DFT results

Compound  Symmetry  Functional  Result
CaGa2(SeO3)4  P-1  r²SCAN  mean Bader basin volume (Ca) 12.8 Å³; mean Bader basin volume (Ga) 7.0 Å³; mean Bader basin volume (Se) 14.1 Å³; mean Bader basin volume (O) 14.0 Å³
KPbAsCl6  P312  r²SCAN+rVV10  mean Bader basin volume (K) 21.8 Å³; mean Bader basin volume (Pb) 24.6 Å³; mean Bader basin volume (As) 14.0 Å³; mean Bader basin volume (Cl) 34.2 Å³
Ba2PbB6O12  R-3  r²SCAN  mean Bader basin volume (Ba) 25.4 Å³; mean Bader basin volume (Pb) 21.8 Å³; mean Bader basin volume (B) 1.7 Å³; mean Bader basin volume (O) 16.6 Å³
La3GaSi3  Imm2  r²SCAN  mean Bader basin volume (La) 25.0 Å³; mean Bader basin volume (Ga) 21.0 Å³; mean Bader basin volume (Si) 25.3 Å³
Ca3TlN  Pm-3m  r²SCAN  mean Bader basin volume (Ca) 15.0 Å³; mean Bader basin volume (Tl) 52.7 Å³; mean Bader basin volume (N) 21.1 Å³
CaPt3Ge  P4mm  r²SCAN  mean Bader basin volume (Ca) 12.9 Å³; mean Bader basin volume (Pt) 21.7 Å³; mean Bader basin volume (Ge) 14.5 Å³
Ca2Pd4AgSn3  P-4m2  r²SCAN  mean Bader basin volume (Ca) 15.0 Å³; mean Bader basin volume (Pd) 23.7 Å³; mean Bader basin volume (Ag) 20.9 Å³; mean Bader basin volume (Sn) 23.9 Å³
BaSrPd4In2  P-6m2  r²SCAN  mean Bader basin volume (Ba) 29.3 Å³; mean Bader basin volume (Sr) 20.5 Å³; mean Bader basin volume (Pd) 25.1 Å³; mean Bader basin volume (In) 24.5 Å³
Ca2InN  Cmcm  r²SCAN  mean Bader basin volume (Ca) 14.5 Å³; mean Bader basin volume (In) 38.1 Å³; mean Bader basin volume (N) 20.7 Å³
Y5Rh2Pt2  Cmce  r²SCAN  mean Bader basin volume (Y) 15.9 Å³; mean Bader basin volume (Rh) 28.7 Å³; mean Bader basin volume (Pt) 34.3 Å³
V14Al  P42/mnm  r²SCAN  mean Bader basin volume (V) 13.6 Å³; mean Bader basin volume (Al) 14.6 Å³
Fr2TlCuF6  Fm-3m  r²SCAN  mean Bader basin volume (Fr) 36.1 Å³; mean Bader basin volume (Tl) 25.1 Å³; mean Bader basin volume (Cu) 7.2 Å³; mean Bader basin volume (F) 14.3 Å³
Ta4NiP  I422  r²SCAN  mean Bader basin volume (Ta) 15.6 Å³; mean Bader basin volume (Ni) 13.5 Å³; mean Bader basin volume (P) 16.4 Å³
CaNi6Si4  P-6m2  r²SCAN  mean Bader basin volume (Ca) 11.7 Å³; mean Bader basin volume (Ni) 12.4 Å³; mean Bader basin volume (Si) 12.8 Å³
MgIn12Ga7  R-3  r²SCAN  mean Bader basin volume (Mg) 7.0 Å³; mean Bader basin volume (In) 25.9 Å³; mean Bader basin volume (Ga) 21.6 Å³
monoclinic potassium chlorostannate  -  r²SCAN+rVV10  mean Bader basin volume (K) 21.4 Å³; mean Bader basin volume (Sn) 12.3 Å³; mean Bader basin volume (Cl) 31.3 Å³